Calculated properties

When CaSnO3 (space group Pnma) is calculated with r2SCAN+U, scaled to measurement, the r²SCAN+U emission energy Eem of Mn²⁺ is 2.01 eV.